Calculations on CaCu2O4 in Pmna with r²SCAN shifted to the HSE06 gap yield a calculated onset above band gap of 0.19 eV, an onset of direct absorption at 10 per μm of 3.01 eV, a direct absorption at 589 nm of 0.00 per μm and an efficiency of an ideal solar cell 0.5 μm thick by direct absorption of 8.4 %.
With r²SCAN+rVV10, we obtain for Cs2SnBr2F4 in I4/mmm an electrons per atom (filled shells, Cs 5p) of 6.0, a band centre from the valence band top (filled shells, Cs 5p) of -5.89 eV, an electrons per atom (filled shells, Sn 5s) of 0.7, a band centre from the valence band top (filled shells, Sn 5s) of -6.33 eV, an electrons per atom (filled shells, Sn 5p) of 0.9 and a band centre from the valence band top (filled shells, Sn 5p) of -3.58 eV.
Calculations on Pnma HfSi(001) on I41/amd BaCu2O2(112) with r²SCAN+rVV10 with HSE06 band edges (remark: this method failed a lab check: a barrier's change between two metals on one substrate) yield an electron barrier of 0.581 eV and a hole barrier of 2.00 eV.
With r²SCAN+rVV10 with HSE06 band edges, we obtain for Fm-3m Al(111) on P212121 ZnO2H2(010) (remark: this method failed a lab check: a barrier's change between two metals on one substrate) an electron barrier of 0.665 eV and a hole barrier of 4.26 eV.
With DFT (r2SCAN), we obtain for V₂H in I4₁/amd a superconducting temperature at other mu star (0.10) of 7.9 K and a superconducting temperature at other mu star (0.16) of 3.8 K.
With DFT (r2SCAN), we obtain for SnGeMoO₆ in P4₂nm (for T = 600 K) a median free path (heat carriers) of 12 nm, a median speed (heat carriers) of 3.6 km/s and a median lifetime (heat carriers) of 2.9 ps.
With r²SCAN+rVV10, we obtain for YBi2 in I4/mcm a field gradient Vzz (Y) of -2.33 ×10²¹ V/m², a field gradient's asymmetry (Y) of 0.00, a field gradient Vzz (Bi) of -82.1 ×10²¹ V/m², a field gradient's asymmetry (Bi) of 0.80, a quadrupole coupling size (Bi) of 837 MHz and a highest NQR line (Bi) of 132 MHz.
With r²SCAN+U, we obtain for YFeIrO6 in P-31c a site moments (Fe) of 3.99 μB, a site moments (Ir) of -1.00 μB and a site moments (O) of -0.13 μB.
With r²SCAN0, we obtain for Sn₂MgCaP₄O₁₆ in C2/m an onset of strong absorption (10 per μm) of 7.801 eV, a reflectance at 589 nm of 5.317 %, a refractive index at 589 nm of 1.599, an extinction coefficient at 589 nm of 0.000, a refractive index at 193 nm of 1.744 and an extinction coefficient at 193 nm of 0.001.
Calculations on Rh₂Mg₃Y₄ in P2/m with DFT (r2SCAN) (remark: metallic, and in good metals electrons carry most of the heat) yield a bulk over shear modulus of 2.08, a longitudinal sound speed of 4.22 km/s, a transverse sound speed of 2.28 km/s, a mean sound speed of 2.55 km/s, a Debye temperature of 260 K and a minimum lattice thermal conductivity of 0.57 W/(m K).
Calculations on Sn₄Au₃PdLa₂ in P4̄m2 with DFT (r2SCAN) yield a colour CIELAB (L*) of 79, a colour CIELAB (a*) of 0.00, a colour CIELAB (b*) of 4 and a colour CIELAB (C*) of 4.
With DFT (r2SCAN), we obtain for AlCu₄Mg in F4̄3m an elastic constant (C11) of 161 GPa, an elastic constant (C12) of 105 GPa and an elastic constant (C44) of 52.0 GPa.
Calculations on AgTl₄Na₃Cl₈ in R3̄m with r²SCAN+rVV10 yield a volume of 26.1 Å³/atom.
Calculations on F on Te's site in MgZnTe2 in P-4m2 (in the growth that favours it most) with r²SCAN+rVV10 with HSE06 band edges yield a formation energy with Fermi level at valence band top (charge +1) of 0.29 eV, a formation energy with Fermi level at valence band top (charge -1) of 3.78 eV, a formation energy with Fermi level at valence band top (charge -2) of 6.75 eV and a formation energy with Fermi level at valence band top (charge -3) of 9.74 eV.
Calculations on YSc2Zn in Immm with DFT (r2SCAN) (remark: metallic, and in good metals electrons carry most of the heat) yield a bulk over shear modulus of 1.46, a longitudinal sound speed of 5.17 km/s, a transverse sound speed of 3.09 km/s, a mean sound speed of 3.42 km/s, a Debye temperature of 354 K and a minimum lattice thermal conductivity of 0.76 W/(m K).
With DFT (r2SCAN), we obtain for ferroelectric TaLiO₃ a lattice constant a of 5.136 Å. As measured, it has a = 5.159, c = 13.76 Å (rhombohedral).
With DFT (r2SCAN), we obtain for Nb₄Ta₃C₇ in R3̄m a formation energy of -0.72 eV/atom.
With DFT (r2SCAN), we obtain for a neutral Lu vacancy in L12 LuAl3 in Pm-3m (Lu-rich) a unrelaxed formation energy of 2.87 eV.
With DFT (r2SCAN), we obtain for Al₈Rh₂Co in Immm a resistivity times mean free path along worst axis of 25.7 ×10⁻¹⁶ Ω m².
With DFT (PBEsol), we obtain for PtTe₂ in P3̄m1 (+2% (0001) biaxial strain) a density of states within about 0.2 eV of the Fermi level of 0.429 states/eV per atom, a mean Fermi velocity of 5.399 10⁵ m/s, an energy relative to the unstrained cell of 9.522 meV/atom and a mean in-plane stress, positive in tension of 3.207 GPa.
With DFT (r2SCAN), we obtain for MgAs₂O₆ in P4₂/mnm (face: (0 0 1)) a mean surface energy of the equilibrium shape of 0.35 J/m², a share of the equilibrium shape on its main form of face of 100 %, a flatness of the equilibrium shape of 1, an elongation of the equilibrium shape of 1.36, a sphericity of the equilibrium shape of 0.83 and a formation energy of a 5 nm particle of -1.627 eV per atom.
With r²SCAN with HSE06 band edges, we obtain for IrSn2 on diamond(001) (remark: this method failed its lab check) an electron barrier of 4.45 eV and a hole barrier of 0.85 eV.
Calculations on Nb₂CaO₆ in C2/m (+1% (001) biaxial strain) with DFT (r2SCAN) yield a static dielectric constant of 16.0. As measured, unstrained Nb2CaO6 (Pbcn) has a static permittivity of 22.8 (298 K, component 11, at 5-500 kHz).
Calculations on Sr₂C₃ in Fdd2 with hybrid DFT (HSE06) yield a calculated band gap of 1.71 eV.